DFT results

formula	symmetry	system	method	remark	result
CaZr4(PO4)6	R-3	-	DFT (r2SCAN)	-	rms displacement along one axis at 0 K (Ca) 0.057 Å; rms displacement along one axis at 0 K (Zr) 0.034 Å; rms displacement along one axis at 0 K (P) 0.040 Å; rms displacement along one axis at 0 K (O) 0.064 Å
CaMnSb3	Pbcm	-	DFT (r2SCAN)	-	quadrupole coupling size (Mn) 19.7 MHz; highest NQR line (Mn) 5.59 MHz
PaSnI6	C2/m	-	hybrid DFT (HSE06)	-	theoretical least direct gap 2.79 eV
Rb2YbTe2	Ibam	-	r2SCAN+rVV10	-	nearest neighbours (Yb–Te) 3.01 Å; nearest neighbours (Rb–Te) 3.61 Å
HfAt2O7	Cmcm	-	r2SCAN shifted to the HSE06 gap	-	refractive index at long wavelengths 2.20; electronic permittivity 4.83; refractive index at 589 nm 2.28; birefringence at long wavelengths 0.334; birefringence at 589 nm 0.395; Abbe number 19
Cr2AsO6	P42/mnm	-	r2SCAN+U	-	shear modulus 132 GPa; Young's modulus 336 GPa; Poisson ratio 0.27; density 5.36 g/cm³; hydrostatic bulk modulus 242 GPa; universal anisotropy index 1.1
(SF6)(F2)	R-3	(01-12)-oriented surface	r2SCAN+rVV10	perhaps lowered by a distortion	surface energy 0.07 J/m2
C24H26Cl14N4Si	C2/m	-	r2SCAN+rVV10 shifted to the HSE06 gap	-	refractive index at long wavelengths 1.71; electronic permittivity 2.93; refractive index at 589 nm 1.74; birefringence at long wavelengths 0.119; birefringence at 589 nm 0.129; Abbe number 31